DFT results

compound, space group, method, remark, result
HgLi2Se2, I4/mmm, PET-OMat-S (machine-learned potential), -, unit cell volume (10 atoms) 242.3 Å³
AuCdKS2, P2/c, MACE-MPA-0 (machine-learned potential), doubtful: it relaxed to a cell whose proportions differ from the given one's by over 8%, unit cell volume (Z = 2) 280.0 Å³